According to r2SCAN+rVV10 shifted to the HSE06 gap, C10H13NO5Rh [P-1] has a n (λ = 589 nm, E at 50° to b) of 1.64, a real part of the refractive index at 589 nm with the electric field 39° off the a axis of 1.79 and a n (λ = 589 nm, E at 44° to c) of 2.04.
At the DFT-r2SCAN level, BaF6Sn [R-3] shows an elastic tensor component C$_{15}$ of -0.7 GPa.
According to DFT-r2SCAN, the neutral Fe vacancy ($\mathrm{V_{Fe}}$) in Ba$_3$Fe$_2$O$_5$Te [P4/mmm, No. 123] (33-atom cell, from the pure elements) (remark: not the ground state) has a formation enthalpy of 1.92 eV.
According to DFT-r2SCAN, HfTiBr$_6$ [Fm$\bar{3}$m, No. 225] (remark: not the ground state) has a volume of 36.1 Å³/atom.
At the r2SCAN, against HSE06's band edges level, K on Ba's site in Ba3PtZrSe2S4 [P21/c] shows a depth of the donor charge transition level from the CBM of 2.01 eV, a depth of the defect's deepest level from the nearer band edge of 0.47 eV, an E$_A$ − E$_V$ of 0.47 eV, a classical capture barrier height in the configuration coordinate diagram of 1.17 eV and a photon energy at the acceptor emission maximum of 1.53 eV.
At the HSE06 + spin-orbit coupling level, electron transport in Li$_6$Nb$_2$O$_7$ [P$\bar{1}$, No. 2] shows a Seebeck coefficient at 300 K and a carrier concentration of 1e+18 cm⁻³ of -494 μV/K, a Seebeck coefficient at 300 K and a carrier concentration of 1e+19 cm⁻³ of -299 μV/K, a Seebeck coefficient at 300 K and a carrier concentration of 1e+20 cm⁻³ of -126 μV/K and a Seebeck coefficient at 300 K and a carrier concentration of 1e+21 cm⁻³ of -43 μV/K.
At the MACE-MPA-0+D3(BJ) (machine-learned potential) level, a two-dimensional crystal of Nb$_3$SBr$_7$ [P3m1, No. 156] (2 layers) shows an energy of cleavage of 0.33 J/m².
According to DFT-r2SCAN, chloromenite (Cu$_9$O$_2$(SeO$_3$)$_4$Cl$_6$) has an electron effective mass m$_e$* along the b direction of 0.81 m_e and an electron effective mass along a direction 5° from the reciprocal axis c* of 24 m_e.
At the DFT-HSE06 level, Al incorporated on the Zr sublattice ($\mathrm{Al_{Zr}}$) in ZrP$_2$O$_7$ [Pnnm, No. 58] (remark: further charges may be stable; The perfect crystal gains by a distortion that a defect or a carrier set off in another calculation, so it is probably unstable at 0 K, and these numbers are for the undistorted form) shows a (0/1-) CTL above the VBM of 0.89 eV and a (0/1-) CTL below the CBM of 5.18 eV.
According to DFT (LDA), Hg2AsI2 [P-1] has a volume of 31.2 Å³/atom.
According to DFT-r2SCAN, NbV5Sb2 [P-4m2] has an incompressibility of 183 GPa.
According to DFT-r2SCAN, Ca2MgRu2 [Immm] has a colour parameter L* of 80, a CIELAB red-green coordinate a* of -2, a CIELAB b* (+ yellow, − blue) of 1 and a colour coordinate C* (CIELAB) of 2.
At the DFT-r2SCAN level, a dilute In impurity in eta-Ta$_2$N$_3$ [Pnma, No. 62] (remark: it replaces Ta; Another defect let the crystal relax to a form that is 3 meV per atom lower, so the crystal may be unstable, though in a metal so small a gain may come from the sampling of k-points; with a chemical potential of -1.7 eV for the replaced atom) shows a heat of solution with respect to the pure elemental solute of 3.15 eV.
At the r2SCAN+rVV10 level, Rb$_2$TlRhBr$_6$ [Fm$\bar{3}$m, No. 225] shows an energy spacing of the two uppermost valence bands of 0.00 eV.
According to DFT-PBEsol, NiPd [C2/m, No. 12] has a plasma frequency of the majority-spin carriers of 4.5 eV, a majority-spin electronic density of states N_↑(E$_F$) of 0.15 per eV per atom, a majority-spin electron–phonon coupling constant λ of 0.063, a spin-resolved λ$_{tr}$ for the majority channel of 0.061, a minority-spin plasma energy of 3.8 eV and a minority-spin DOS at E$_F$ of 1.51 per eV per atom.
According to r2SCAN+rVV10 with HSE06 band edges, a NaCl(100)/Ag$_2$SO$_4$(011) stack has a valence band offset (NaCl relative to Ag$_2$SO$_4$) of -1.26 eV and a conduction band offset (NaCl relative to Ag$_2$SO$_4$) of 2.26 eV.